According to r2SCAN, neutral Ca_In in CaPd4In2Sn [R-3m] (32-atom host supercell) has an average displacement of first-nearest-neighbor atoms away from the defect site of 0.051 angstrom and a maximum host-atom displacement Δr_max of 0.163 angstrom.
At the r2SCAN level, a neutral Al-on-Cu antisite (next to 3 Al, 1 Co, 3 Cu and 4 Hf) in Hf2CoCu3Al2 [P3m1] (32-atom cell) shows an average displacement of first-nearest-neighbor atoms away from the defect site of 0.047 angstrom and a maximum host-atom displacement Δr_max of 0.176 angstrom.